compound  space group  functional  volume of the conventional unit cell (Z = 1) [Å³]  volume per atom [Å³]
Ta2MnIr2NiZn2  P-4m2  PET-OMat-S (machine-learned potential)  114.5  14.32